DFT results

| compound | symmetry | functional | unit cell volume (Z = 1) [Å³] | volume per atom [Å³] |
|---|---|---|---|---|
| CrBiO3 | Pm-3m | N12 | 55.72 | 11.14 |